Formula, Symmetry, System, Theory, Remark, Result
Ca₂PdO₄, "Pbam, #55", "N substitutional on O (NO), site 4g at 0.21 0.05 0", r²SCAN with HSE06 band edges, -, number of unpaired electrons in the 0 charge state 1; number of unpaired electrons in the -1 charge state 0.00
BaHfN₂, "P4/nmm, #129", missing Hf atom (VHf), r²SCAN with HSE06 band edges, -, number of unpaired electrons in the +2 charge state 0.00; number of unpaired electrons in the +1 charge state 1; number of unpaired electrons in the -3 charge state 1; number of unpaired electrons in the -4 charge state 0.00
MgHgS₂, "P3m1, #156", missing Mg atom (VMg), r²SCAN with HSE06 band edges, further charges may be stable, number of unpaired electrons in the +2 charge state 0.00; number of unpaired electrons in the -1 charge state 1; number of unpaired electrons in the -2 charge state 0.00
SrCaNF, "R3m, #160", O substitutional on F (OF), r²SCAN with HSE06 band edges, further charges may be stable, number of unpaired electrons in the 0 charge state 1; number of unpaired electrons in the -1 charge state 0.00
MgAl₂O₄, "Cmcm, #63", "missing O atom (VO), site 8f at 0 0.27 0.61", r²SCAN with HSE06 band edges, further charges may be stable, number of unpaired electrons in the +2 charge state 0.00; number of unpaired electrons in the +1 charge state 1; number of unpaired electrons in the 0 charge state 0.00
double perovskite Ba2MgWO6, Fm-3m, K on Ba's site, r²SCAN with HSE06 band edges, further charges may be stable, number of unpaired electrons in the 0 charge state 1; number of unpaired electrons in the -1 charge state 0.00
C₈H₁₂Br₂O₄, "P2₁/c, #14", missing Br atom (VBr), r²SCAN+rVV10 with HSE06 band edges, -, number of unpaired electrons in the +1 charge state 0.00; number of unpaired electrons in the 0 charge state 1; number of unpaired electrons in the -1 charge state 0.00
Sr₆ZrO₈, "Fm-3m, #225", "F substitutional on O (FO), site 24e at 0.21 0 0", r²SCAN with HSE06 band edges, further charges may be stable, number of unpaired electrons in the +1 charge state 0.00; number of unpaired electrons in the 0 charge state 1
chalcopyrite ZnGeP₂, "I-42d, #122", missing P atom (VP), r²SCAN with HSE06 band edges, further charges may be stable, number of unpaired electrons in the 0 charge state 1; number of unpaired electrons in the -1 charge state 0.00
loellingite FeAs₂, -, Se substitutional on As (SeAs), r²SCAN with HSE06 band edges, -, number of unpaired electrons in the +1 charge state 0.00; number of unpaired electrons in the 0 charge state 1
orthorhombic LaInO₃, "Pnma, #62", In antisite on the La site (InLa), r²SCAN with HSE06 band edges, -, number of unpaired electrons in the +2 charge state 0.00; number of unpaired electrons in the +1 charge state 1; number of unpaired electrons in the 0 charge state 0.00; number of unpaired electrons in the -2 charge state 0.00
Bi2Mo3O12, P21/c, "C on O's site, site 4e at 0.38 0.21 0.43", r²SCAN with HSE06 band edges, -, number of unpaired electrons in the +4 charge state 0.00; number of unpaired electrons in the +3 charge state 1; number of unpaired electrons in the +2 charge state 0.00; number of unpaired electrons in the 0 charge state 0.00; number of unpaired electrons in the -2 charge state 0.00